## Ca2Y (space group P-3m1)
r²SCAN results
interband ε2 (0.5 eV): 62
interband ε2 (0.75 eV): 37
interband ε2 (1 eV): 27
interband ε2 (1.25 eV): 19
interband ε2 (1.5 eV): 16
interband ε2 (2 eV): 8.0